Li4LaBi3 in P4/mmm, element: Bi
functional: PBE
V<sub>zz</sub>(Bi): 71.75 10²¹ V/m²
asymmetry parameter of the electric field gradient at the bismuth site: 0.00
C<sub>Q</sub>(²⁰⁹Bi): 732.11 MHz
highest pure quadrupole resonance frequency of bismuth-209: 122.02 MHz